{"formula": "PtGeTe", "sg": "P2₁3, No. 198", "case": "temperature: 300, bands: hse06, carriers: holes, doping: 19", "xc": "AMSET without the carriers' screening of phonons (r2SCAN's bands fitted to HSE06's, with spin-orbit coupling)", "thermoelectric power from AMSET for 10¹⁹ holes/cm³ at room temperature [uV/K]": 300, "AMSET-calculated p-type power factor maximized over carrier concentration at room temperature [μW/(cm K²)]": 145.1, "p-type PF_max (AMSET, best axis, 300 K) [μW/(cm K²)]": 145.1, "thermoelectric power factor (PF) anisotropy ratio, best/worst axis, with hole doping optimized for the best axis (AMSET, T = 300 K)": 1.0, "dimensionless figure of merit at room temperature, optimized over hole concentration, for an assumed phonon thermal conductivity": 1.78}